Computed values

1. I-4 ZnIn2Te4(100) on F-43m TiPtSn(100): r²SCAN+rVV10 with HSE06 band edges valence band discontinuity ΔE$_v$ (positive if higher in ZnIn$_2$Te$_4$) -0.25 eV, conduction band discontinuity ΔE$_c$ (positive if higher in ZnIn$_2$Te$_4$) -0.01 eV
2. indium(III) phosphide, S$_{\mathrm{P}}$, in the growth that favours it most: r²SCAN+rVV10 with HSE06 band edges (remark: further charges may be stable) formation energy ΔE$_f$ with the Fermi level at the center of the bandgap -0.01 eV